Cd2Pt3S8 (space group R-3m)
functional: r²SCAN
volume of the conventional unit cell (hexagonal axes): 805.3 Å³
number of formula units Z: 3